First-principles data

Q: What does r2SCAN+rVV10 give for C10H9ClN4OS (P-1)?
A: The electron occupation of the 2p subshell per nitrogen atom is 3.3, the occupied N 2p band centre relative to the VBM is -5.74 eV, the electron occupation of the 3p subshell per sulfur atom is 4.4, the occupied S 3p band centre relative to the VBM is -1.16 eV, the electron occupation of the 3p subshell per chlorine atom is 5.1 and the occupied Cl 3p band centre relative to the VBM is -3.17 eV.

Task: estimate the r2SCAN result for NiPd2Pt9 (P4/mmm).
Answer: electron occupation of the 3d subshell per nickel atom 8.7, band center ε_3d − EF of occupied Ni states -2.17 eV, electron occupation of the 4d subshell per palladium atom 9.2, band center ε_4d − EF of occupied Pd states -2.83 eV, electron occupation of the 5d subshell per platinum atom 8.9 and band center ε_5d − EF of occupied Pt states -3.40 eV

Task: estimate the r2SCAN result for LaGa2Al (C2/m).
Answer: electron occupation of the 5d subshell per lanthanum atom 2.2, band center ε_5d − EF of occupied La states -2.33 eV, electron occupation of the 4f subshell per lanthanum atom 0.1, band center ε_4f − EF of occupied La states -1.73 eV, electron occupation of the 4s subshell per gallium atom 1.0 and band center ε_4s − EF of occupied Ga states -6.93 eV

Q: What does r2SCAN give for TaNb2O6 (P4_2/mnm)?
A: The electron occupation of the 5d subshell per tantalum atom is 2.4, the band center ε_5d − EF of occupied Ta states is -7.00 eV, the electron occupation of the 4d subshell per niobium atom is 3.0, the band center ε_4d − EF of occupied Nb states is -4.51 eV, the electron occupation of the 2p subshell per oxygen atom is 4.9 and the band center ε_2p − EF of occupied O states is -5.91 eV.